Computed values

Crystal & Symmetry & System & Theory & Remark & Result & observed \\
\hline
V$_2$Ag$_3$Zn & P4/mmm, tetragonal & - & v2-sregTM & not the ground state; doubtful & density of states N(E) averaged over approximately E$_F$ ± 0.2 eV 1.111 states/eV per atom & - \\
BaGeSe$_2$ & Pmc2$_1$, orthorhombic & - & r2SCAN+rVV10 and r2SCAN & - & highest electromechanical coupling k² in the thickness-shear mode 1.1 %; largest thin-film piezoelectric coefficient e$_{31}$,f 0.25 C/m²; max. energy harvesting FoM 0.25 GPa & - \\
BaCrF$_5$ & P2$_1$2$_1$2$_1$, orthorhombic & at 600 K & r2SCAN+U & - & third-order force as a percentage of the second-order force for classical thermal displacements 27; percent 4-phonon contribution to τ⁻¹ of heat-carrying phonons 19; Wigner coherence term as a percentage of total κ$_L$ 50 & - \\
Pd$_6$InO$_8$ & Fm-3m, cubic & - & r²SCAN & - & interband ε$_2$ at 3 eV 9.7; interband ε$_2$ at 5 eV 4.9 & - \\
BeZnHg3Te5 & Pm & -3% (001) biaxial strain & HSE06 & - & a 7.485 Å; unit-cell edge length b 4.316 Å; cell parameter along the c axis 18.83 Å; calculated density 7.243 g/cc; mean nearest-neighbor separation 2.632 Å; shortest Hg–neighbor distance in the first coordination shell 2.768 Å & - \\
Zr$_2$ScFe$_3$Pt$_6$ & C2/m, monoclinic & - & LDA & doubtful: it includes the strain energy of another functional's geometry & enthalpy of formation -0.73 eV/atom & - \\
Mn$_4$O$_3$(SO$_4$) & P1, triclinic & - & r2SCAN+U & - & rigidity modulus 11 GPa; elastic modulus (E) 30 GPa & - \\
ReO3 on β-Ga2O3(100) & - & - & r2SCAN with HSE06 band edges & this method failed its lab check & electron Schottky barrier 3.17 eV; hole Schottky barrier 1.01 eV & - \\
ordered Mg$_{0.5}$Zn$_{1.5}$Hf & P4/mmm, tetragonal & - & r²SCAN & - & Hf-5d N(E$_F$) per eV per Hf atom 1.43; Zn-3d N(E$_F$) per eV per Zn atom 0.020 & - \\
a-Ge$_2$As$_3$Se$_5$ & - & electrons trapped by the film itself & HSE06 & this method missed its lab check; a learned potential made the glass; often inside a band & std. dev. over sites, vertical level vs. VBM, -1 → -2 0.26 eV & - \\
Ce$_2$ThS$_3$ & P-3m1, trigonal & - & r²SCAN & - & average volume per atom 24.0 Å^3/atom & - \\
ScFeGa5 & P4/mmm & - & r2SCAN+rVV10 & - & average volume per atom 15.7 Å^3/atom & - \\
Ca$_4$PbPo$_5$ & I4/mmm, tetragonal & - & r2SCAN+rVV10 & - & computed min. direct gap 1.18 eV; computed energy gap including spin-orbit interaction 0.16 eV & - \\
Ba$_2$LaIrO$_6$ & C2/m, monoclinic & - & HSE06 & - & magnetic moment 0.20 μB per atom & - \\
LiAl$_2$(OH)$_6$Cl layered double hydroxide & - & - & r2SCAN+rVV10 & - & lithium phonon band centre 377 cm-1; aluminum phonon band centre 438 cm-1; oxygen phonon band centre 499 cm-1; hydrogen phonon band centre 1649 cm-1; chlorine phonon band centre 116 cm-1 & - \\
Rb$_2$Ti(IO$_3$)$_6$ & R-3, rhombohedral & - & r²SCAN & - & root mean square atomic displacement (Rb, ∥ c, 298 K) 0.136 Å; 298 K rms displacement ⟨u_⊥c²⟩^(1/2) of rubidium atoms 0.133 Å; root mean square atomic displacement (Ti, ∥ c, 298 K) 0.107 Å; 298 K rms displacement ⟨u_⊥c²⟩^(1/2) of titanium atoms 0.098 Å; root mean square atomic displacement (I, ∥ c, 298 K) 0.102 Å; 298 K rms displacement ⟨u_⊥c²⟩^(1/2) of iodine atoms 0.099 Å & - \\
KLaSiSe$_4$ & P2$_1$, monoclinic & - & r2SCAN+rVV10 & - & conduction-band effective mass 1.30 m_e & - \\
HfTe$_2$(0001) [P-3m1] covered by In(101) [I4/mmm], fit 2 & - & - & r2SCAN+rVV10 & - & work per unit area to separate the interface into two free surfaces 0.485 J/m²; minimum interfacial distance 3.33 Å; work function of In minus that of HfTe$_2$ -0.926 eV & - \\
CdBe$_3$S$_3$Se & Pmm2, orthorhombic & -3% uniaxial strain along [100] & r²SCAN & - & lowest zone-center optical phonon frequency (negative if imaginary) 66.53 cm-1 & - \\
a-Sn$_{21.3}$In$_{5.7}$Si$_{3.3}$W$_3$O$_{66.7}$ & - & - & r2SCAN+rVV10 & a learned potential made the glass; this method failed its lab check; its conductivities tend to be low & Allen-Feldman thermal conductivity at room temperature 0.712 W m-1 K-1; thermal diffusivity κ/(ρc) at room temperature 0.300 mm²/s & - \\
KClF$_4$ & I4/mcm, tetragonal & - & r2SCAN + spin-orbit coupling & - & bandgap (r2SCAN, SOC included) 4.01 eV & - \\
LaMn$_2$O$_5$ & Pbam, orthorhombic & - & r2SCAN+U & - & electron effective mass m$_e$* along the c direction 2.5 m_e; effective mass of electrons along the crystallographic a axis 19 m_e & - \\
Na$_2$CdSnCl$_6$ & R3, rhombohedral & - & r2SCAN+rVV10 shifted to the HSE06 gap & - & long-wavelength index of refraction 1.88; optical permittivity ε$_{opt}$ 3.53; RI at 589 nm 1.94; optical anisotropy Δn in the long-wavelength limit 0.006; 589 nm birefringence 0.004; ν$_d$ 19 & - \\
RuOF & P4$_2$/m, tetragonal & - & r²SCAN & - & rigidity modulus 53.2 GPa; elastic modulus (E) 145 GPa; negative ratio of transverse to axial strain 0.36; calculated density 6.53 g/cc; bulk modulus (K) 174 GPa; universal anisotropy factor A$_U$ 3.8 & - \\
MnAg$_3$Au$_4$ & I4/mmm, tetragonal & - & r²SCAN & - & Mn atomic magnetic moment μ(Mn) 4.33 μB & - \\
LuSbI$_6$ & C2, monoclinic & +2% biaxial strain in the (001) plane, other dimensions held & HSE06+D3(BJ) & - & computed band gap E$_g$ 3.02 eV & - \\
HBO$_2$ & P2$_1$/c, monoclinic & conduction-band electrons & HSE06 + spin-orbit coupling & - & S (900 K, doping 1e+18 cm⁻³) -593 μV/K; S (900 K, doping 1e+19 cm⁻³) -396 μV/K; S (900 K, doping 1e+20 cm⁻³) -216 μV/K; S (900 K, doping 1e+21 cm⁻³) -100 μV/K & - \\
lanarkite-type Pb$_2$O(SeO$_4$) & - & - & r²SCAN & without LO-TO splitting & highest-frequency Γ mode without LO–TO splitting 844 cm-1 & - \\
ZrO2 & I4/mmm & - & HSE06 & - & computed band gap E$_g$ 4.27 eV & ZrO2 (phase not stated): band gap = 5.8 eV \\
ScHfSi$_2$ & Amm2, orthorhombic & - & r²SCAN & - & calculated density 6.68 g/cc; energy above the convex hull of competing phases 16 meV per atom; crystal binding energy relative to isolated atoms 5.78 eV/atom; total density of states (TDOS) at E$_F$ 0.37 per eV per atom & - \\
Hf$_4$IrAg & P4/mmm, tetragonal & - & r²SCAN & - & enthalpy of formation -0.42 eV/atom & - \\
Sr$_2$ZnP$_2$ & Cmc2$_1$, orthorhombic & native P interstitial (P$_{\mathrm{i}}$), in the growth that favours it most & r2SCAN+rVV10 with HSE06 band edges & further charges may be stable & ΔH$_f$ (E$_F$ = E$_{VBM}$ + E$_g$/2) 1.30 eV & - \\